| Formula | Space group | Case | Theory | Remark | Result |
|---|---|---|---|---|---|
| Cr-Pt-In compound CrPt2In | P4/mmm | -1.2% (001) biaxial strain | r2SCAN+SOC | - | computed band gap 0.0 eV |
| Sc-Pd-Cu compound Sc6Pd5Cu | Immm | - | DFT-r2SCAN | - | 450 nm reflectance 23 %; 550 nm reflectance 40 %; 633 nm reflectance 59 %; 650 nm reflectance 61 % |
| NaCdF4 (sodium cadmium fluoride) | P2_1/c | - | DFT-HSE06 | - | size of the largest magnetic moment inside any cadmium atomic sphere 0.25 Bohr magnetons; size of the largest magnetic moment inside any fluorine atomic sphere 0.23 Bohr magnetons |
| C7H15F6N2O2P | P2_1 | - | r2SCAN+rVV10 | - | convex hull distance ΔE_hull 186 meV/atom; cohesive energy 4.27 eV per atom; ρ 1.85 g/cc |
| BaBi2O4 | C2/m | Ni on Bi's site, site 4i at 0.43 0 0.74 | r2SCAN+rVV10 with HSE06 band edges | - | transition level ε(0/1+) measured from the VBM 0.94 eV; transition level ε(0/1+) measured down from the CBM 2.77 eV; transition level ε(1-/0) measured from the VBM 2.02 eV; transition level ε(1-/0) measured down from the CBM 1.70 eV |
| GdLiP2S6 | P-1 | - | DFT-r2SCAN | - | mean local plus induced spin moment per Gd atom 7 Bohr magnetons |
| CaGeO12S3 | R3c | 300 K | DFT-r2SCAN | - | median group velocity of heat-carrying phonons 3.2 km/s |
| Ga-Al-Bi compound GaAlBi2 | P6_3mc | - | rev-vdW-DF2 | - | E_f 0.2 eV per atom |
| S6Sb2Tl2U | P-1 | - | r2SCAN+rVV10 | - | mean atomic volume 28 Å^3/atom |
| CdZnS2 (cadmium zinc sulfide) | R3m | - | r2SCAN+SOC | - | computed lowest direct bandgap 1.771 eV |
| AgK2O2Rb3Te | P-4m2 | - | DFT-HSE06 | - | computed band gap 2.5 eV |
| MgAl4O7 (magnesium aluminum oxide) | C2/c | - | DFT-r2SCAN | - | Fröhlich polaron constant α of conduction electrons 4.10; polaron binding energy E_pol (electron) 192 meV; polaron mass for electrons 1.1 m_0; Fröhlich coupling constant α for holes 10.2; average LO phonon energy 44 meV |
| high-pressure orthorhombic O2W | - | - | r2SCAN+U shifted to the HSE06 gap | - | zero-frequency electronic refractive index 3.02; electronic dielectric constant 9.10; refractive index at a wavelength of 589 nm 3.73; long-wavelength Δn 0.777; 589 nm birefringence 1.328; lowest photon energy with direct absorption coefficient α_dir ≥ 1 μm⁻¹ 1.89 eV |
| RbFeNbSe3 (rubidium iron niobium selenide) | P2_1/m | - | DFT-r2SCAN | - | CBM effective mass 0.97 m_0 |
| V-Fe-Ni compound V2FeNi9 | P4/mmm | - | DFT-r2SCAN | - | L* 86; a* value 0.00; b* 0.00; CIE 1976 a,b chroma 0.00 |
| Zr2Ir3In2 | R3m | spin-orbit: if heavy | Eliashberg theory (on r2SCAN's linear response, with PBEsol's spin-orbit correction) | - | T_c (iso. Eliashberg, r2SCAN, incl. any SOC correction) 1.7 K; superconducting transition temperature from anisotropic Eliashberg theory in r2SCAN, including any correction for spin-orbit coupling 1.9 K; r2SCAN electron-phonon coupling constant λ including any spin-orbit correction 0.55; r2SCAN logarithmically averaged phonon energy ħω_log, with the spin-orbit coupling correction if any 13.9 meV; Sommerfeld coefficient γ (r2SCAN, SOC-corrected where applicable) 22.23 mJ/(mol K²); intrinsic London penetration depth from r²SCAN, with any correction for spin-orbit coupling 85 nm |
| ZrS3 (zirconium sulfide) | P2_1/m | - | r2SCAN + SOC | - | Seebeck coefficient S of the undoped material at 900 K -259 μV/K |
| glassy SiAlScON (26.5 at.% Si, 10.1 at.% Al, 2.3 at.% Sc, 39.7 at.% O and 21.4 at.% N) | - | - | DFT-HSE06 | a learned potential made the glass | computed gap with tail states 4.137 eV |
| C5GeSi4 | P3m1 | - | DFT-r2SCAN | - | C13 52.35 GPa; C33 550.8 GPa; C44 164.7 GPa; Poisson's ratio (Hill) 0.161; Vickers hardness H_V from an empirical formula 29.10 GPa; polycrystalline longitudinal elastic wave velocity v_l 11.17 km/s |
| La3RhSe2 (lanthanum rhodium selenide) | I4/mmm | (1 1 0)-oriented surface, 12.1-Å-thick slab | HSEsol | - | workfunction 2.8 eV |
| BaTi6O13 (barium titanium oxide) | P-1 | - | DFT-r2SCAN | - | energy separation between the two highest valence bands 0.02 eV |
| Y-Pd-Zn-In compound YPdZnIn | F-43m | - | DFT-r2SCAN | - | real part ε_1 of the complex permittivity for 633 nm light -13; imaginary part of the relative permittivity at 633 nm 15 |
| CuHgI2 (copper mercury iodide) | P2/m | - | r2SCAN+rVV10 | - | E_f -0.2 eV per atom |
| Hf-Mn-Fe compound Hf3MnFe8 | R3m | - | DFT-r2SCAN | - | average Bader volume of Hf 14.1 Å³; average Bader volume of Mn 13.7 Å³; average Bader volume of Fe 14.0 Å³ |
| Ag2Cr3TaS8 (silver chromium tantalum sulfide) | Pmna | - | DFT-r2SCAN | - | net magnetization 0.0 μB/atom |
| BiAuOS | P21 | - | DFT-r2SCAN | - | E_f -0.6 eV per atom |
| CaF10Te2 | C2/c | holes | r2SCAN + SOC | The holes are so heavy that they may hop rather than move in bands, which the calculation assumes | max. power factor/τ (T = 300 K) 7.0 ×10¹⁰ W/(m K² s); max. power factor/τ (T = 600 K) 14 ×10¹⁰ W/(m K² s); max. power factor/τ (T = 900 K) 18 ×10¹⁰ W/(m K² s) |
| orthorhombic Ca2Si | Pnma | Mg atom occupying a Ca lattice site, 4c site (0.15, 0.25, 0.58), most favorable growth conditions for this defect | r2SCAN with HSE06 band edges | - | E_f(q = 0, E_F = E_VBM) 0.21 eV |
| NbIrS4 (niobium iridium sulfide) | Pmn2_1 | - | r2SCAN + SOC | The undoped crystal's own electrons and holes change the coefficient by 10 μV/K or more up to 10¹⁸ per cm³ at 300 K, up to 10²⁰ at 600 K and up to 10²⁰ at 900 K, and the second set's often at heavier doping and lower temperature too. Those values, of which some even have their sign reversed, hang on the gap, and on giving electrons and holes the same relaxation time. r2SCAN usually makes a gap too narrow. HSE06 gives these bands a gap of 0.85 eV | intrinsic c-axis conductivity per unit relaxation time (σ_c/τ) at T = 300 K 0.00075 ×10¹⁸ per Ω m s; intrinsic c-axis conductivity per unit relaxation time (σ_c/τ) at T = 600 K 0.056 ×10¹⁸ per Ω m s; intrinsic c-axis conductivity per unit relaxation time (σ_c/τ) at T = 900 K 0.24 ×10¹⁸ per Ω m s |
| Nd2MgRuO6 (neodymium magnesium ruthenium oxide) | P2_1/c | - | DFT-r2SCAN | - | electric field gradient V_zz at Mg 0.34 ×10²¹ V/m²; η of the EFG at Mg 0.91; Mg quadrupolar coupling magnitude 1.66 MHz; highest nuclear quadrupole resonance frequency of magnesium 0.445 MHz; electric field gradient V_zz at Ru 17.4 ×10²¹ V/m²; η of the EFG at Ru 0.56 |
| orthorhombic perovskite AlO3Sc | - | neutral vacant Sc site, Sc-rich limit | DFT-r2SCAN | - | E_f 13.7 eV |
| Ta2W2O11 (tantalum tungsten oxide) | R-3m | - | r2SCAN+rVV10 | - | convex hull distance ΔE_hull 58 meV/atom; cohesive energy 6.97 eV per atom; ρ 6.55 g/cc; formation energy per atom including spin-orbit coupling -2.638 eV per atom |